Calculations on As on Ta's site in B-Ta2O5 [C2/c] with r²SCAN with HSE06 band edges yield a zero-phonon line energy E$_{ZPL}$ for capture of a hole by the defect with charge -2 of 2.61 eV, a relaxation energy for hole capture in charge state -2 of 0.86 eV, an average phonon energy for hole capture in charge state -2 of 78 meV, a Huang–Rhys factor (lower bound) for hole capture in the -2 charge state of 11.1, a crossing-point barrier for nonradiative multiphonon hole capture by the center in charge state -2 of 0.88 eV and a vertical emission energy for radiative hole capture by the -2 state of 1.75 eV.
Calculations on an O vacancy in scheelite-type KTcO$_{4}$ with r²SCAN with HSE06 band edges (remark: further charges may be stable) yield a zero-phonon line energy E$_{ZPL}$ for capture of a hole by the defect with charge 0 of 2.95 eV, a relaxation energy for hole capture in charge state 0 of 1.12 eV, an average phonon energy for hole capture in charge state 0 of 31 meV, a crossing-point barrier for nonradiative multiphonon hole capture by the center in charge state 0 of 0.75 eV, a vertical emission energy for radiative hole capture by the 0 state of 1.83 eV and a luminescence band width at 300 K for capture of a hole by the defect with charge 0 of 0.60 eV.
With r²SCAN+rVV10 with HSE06 band edges, we obtain for a Se vacancy in As$_{2}$SeS$_{2}$ [#14] (remark: further charges may be stable) a zero-phonon line for electron capture in charge state +2 of 1.06 eV and a classical NMP barrier (e⁻ capture, initial charge state +2) of 0.02 eV.
With r²SCAN with HSE06 band edges, we obtain for C incorporated on the O sublattice in Ca$_{3}$WO$_{6}$ [#148] (frac. coords [0.03, 0.19, 0.4], Wyckoff symbol 18f) (remark: further charges may be stable) a zero-phonon line energy E$_{ZPL}$ for capture of a hole by the defect with charge +1 of 2.78 eV, a relaxation energy for hole capture in charge state +1 of 1.29 eV, an average phonon energy for hole capture in charge state +1 of 68 meV, a Huang–Rhys factor (lower bound) for hole capture in the +1 charge state of 19.0 and a vertical emission energy for radiative hole capture by the +1 state of 1.49 eV.
With r²SCAN with HSE06 band edges, we obtain for H at an interstitial site in beta-AgVO$_{3}$ [#8] a zero-phonon line energy E$_{ZPL}$ for capture of a hole by the defect with charge 0 of 1.64 eV, a relaxation energy for hole capture in charge state 0 of 0.56 eV, an average phonon energy for hole capture in charge state 0 of 73 meV, a Huang–Rhys factor (lower bound) for hole capture in the 0 charge state of 7.7, a crossing-point barrier for nonradiative multiphonon hole capture by the center in charge state 0 of 0.52 eV and a vertical emission energy for radiative hole capture by the 0 state of 1.08 eV.
Calculations on a S vacancy in wurtz-stannite Cu$_{2}$MgSiS$_{4}$ (site at 0 0.36 0.89, multiplicity 2, Wyckoff letter a) with r²SCAN with HSE06 band edges (remark: further charges may be stable) yield a zero-phonon line for electron capture in charge state +2 of 2.21 eV, a Franck–Condon relaxation energy on electron trapping by the +2 charge state of 0.37 eV, an average phonon energy for electron capture in charge state +2 of 38 meV, a lower bound on the Huang–Rhys factor S for electron capture in charge state +2 of 9.7, a classical NMP barrier (e⁻ capture, initial charge state +2) of 2.26 eV and a luminescence band maximum for radiative capture of an electron by the defect with charge +2 of 1.84 eV.
With r²SCAN+rVV10 with HSE06 band edges, we obtain for Sn incorporated on the In sublattice in InAsS$_{3}$ [#36] a zero-phonon line for electron capture in charge state 0 of 0.76 eV, a Franck–Condon relaxation energy on electron trapping by the 0 charge state of 0.63 eV, an average phonon energy for electron capture in charge state 0 of 22 meV, a lower bound on the Huang–Rhys factor S for electron capture in charge state 0 of 29.4 and a classical NMP barrier (e⁻ capture, initial charge state 0) of 0.01 eV.
With r²SCAN+rVV10 with HSE06 band edges, we obtain for an As vacancy in Ga$_{4}$Sb$_{3}$As [#121] a zero-phonon line energy E$_{ZPL}$ for capture of a hole by the defect with charge 0 of 0.53 eV, a relaxation energy for hole capture in charge state 0 of 0.17 eV, an average phonon energy for hole capture in charge state 0 of 13 meV, a Huang–Rhys factor (lower bound) for hole capture in the 0 charge state of 13.2, a crossing-point barrier for nonradiative multiphonon hole capture by the center in charge state 0 of 0.19 eV and a vertical emission energy for radiative hole capture by the 0 state of 0.36 eV.
Calculations on a Tm-on-Cs antisite defect in CsTmZnTe$_{3}$ [#63] with r²SCAN+rVV10 with HSE06 band edges (remark: further charges may be stable) yield a zero-phonon line energy E$_{ZPL}$ for capture of a hole by the defect with charge +1 of 1.23 eV, a relaxation energy for hole capture in charge state +1 of 0.25 eV, an average phonon energy for hole capture in charge state +1 of 15 meV, a Huang–Rhys factor (lower bound) for hole capture in the +1 charge state of 16.3, a crossing-point barrier for nonradiative multiphonon hole capture by the center in charge state +1 of 0.98 eV and a vertical emission energy for radiative hole capture by the +1 state of 0.99 eV.
Calculations on K incorporated on the Ba sublattice in high-temperature BaSiO$_{3}$ with r²SCAN with HSE06 band edges (remark: further charges may be stable) yield a zero-phonon line for electron capture in charge state 0 of 4.93 eV, a Franck–Condon relaxation energy on electron trapping by the 0 charge state of 1.40 eV, an average phonon energy for electron capture in charge state 0 of 63 meV, a lower bound on the Huang–Rhys factor S for electron capture in charge state 0 of 22.2, a classical NMP barrier (e⁻ capture, initial charge state 0) of 2.22 eV and a luminescence band maximum for radiative capture of an electron by the defect with charge 0 of 3.53 eV.
With r²SCAN with HSE06 band edges, we obtain for P incorporated on the N sublattice in Ca$_{3}$VN$_{3}$ [#63] (8g site at (0.19, 0.62, 0.25)) a zero-phonon line for electron capture in charge state +1 of 1.67 eV, a Franck–Condon relaxation energy on electron trapping by the +1 charge state of 0.21 eV, a luminescence band maximum for radiative capture of an electron by the defect with charge +1 of 1.46 eV and a FWHM at 300 K of the luminescence from electron capture by a centre of charge +1 of 0.24 eV.
With r²SCAN with HSE06 band edges, we obtain for Hf incorporated on the Tb sublattice in xenotime TbPO$_{4}$ a zero-phonon line energy E$_{ZPL}$ for capture of a hole by the defect with charge 0 of 5.91 eV, a relaxation energy for hole capture in charge state 0 of 0.89 eV, an average phonon energy for hole capture in charge state 0 of 94 meV, a Huang–Rhys factor (lower bound) for hole capture in the 0 charge state of 9.5 and a vertical emission energy for radiative hole capture by the 0 state of 5.02 eV.
With r²SCAN with HSE06 band edges, we obtain for Eu incorporated on the Sr sublattice in perovskite SrHfS$_{3}$ [#62] a zero-phonon line for electron capture in charge state +1 of 1.37 eV, a Franck–Condon relaxation energy on electron trapping by the +1 charge state of 0.26 eV, an average phonon energy for electron capture in charge state +1 of 29 meV, a lower bound on the Huang–Rhys factor S for electron capture in charge state +1 of 8.9, a classical NMP barrier (e⁻ capture, initial charge state +1) of 1.23 eV and a luminescence band maximum for radiative capture of an electron by the defect with charge +1 of 1.12 eV.
With r²SCAN with HSE06 band edges, we obtain for Al incorporated on the Hf sublattice in HfTi$_{3}$O$_{8}$ [#2] a zero-phonon line for electron capture in charge state 0 of 3.09 eV, a Franck–Condon relaxation energy on electron trapping by the 0 charge state of 0.82 eV, an average phonon energy for electron capture in charge state 0 of 66 meV, a lower bound on the Huang–Rhys factor S for electron capture in charge state 0 of 12.4, a classical NMP barrier (e⁻ capture, initial charge state 0) of 1.59 eV and a luminescence band maximum for radiative capture of an electron by the defect with charge 0 of 2.28 eV.
With r²SCAN with HSE06 band edges, we obtain for Mn on Al's site in Ca3Al2Si3O12 [Ia-3d] a zero-phonon line energy E$_{ZPL}$ for capture of a hole by the defect with charge -1 of 3.99 eV, a relaxation energy for hole capture in charge state -1 of 1.35 eV, an average phonon energy for hole capture in charge state -1 of 77 meV, a Huang–Rhys factor (lower bound) for hole capture in the -1 charge state of 17.6, a crossing-point barrier for nonradiative multiphonon hole capture by the center in charge state -1 of 1.29 eV and a vertical emission energy for radiative hole capture by the -1 state of 2.64 eV.
Calculations on Zn on Ga's site in wurtzite GaN [P63mc] with DFT-HSE06 (remark: further charges may be stable) yield a zero-phonon line for electron capture in charge state 0 of 2.83 eV, a Franck–Condon relaxation energy on electron trapping by the 0 charge state of 0.35 eV, an average phonon energy for electron capture in charge state 0 of 60 meV, a lower bound on the Huang–Rhys factor S for electron capture in charge state 0 of 5.8, a classical NMP barrier (e⁻ capture, initial charge state 0) of 4.47 eV and a luminescence band maximum for radiative capture of an electron by the defect with charge 0 of 2.49 eV.